Calculations on monoclinic C<sub>12</sub>H<sub>10</sub>CoN<sub>2</sub>O<sub>6</sub> (C2/c, No. 15) with r2SCAN+rVV10 shifted to the HSE06 gap yield a refractive index at long wavelengths of 1.83, an electronic permittivity of 3.35, a refractive index at 589 nm of 1.89, a birefringence at long wavelengths of 0.354, a birefringence at 589 nm of 0.402 and a Abbe number of 18.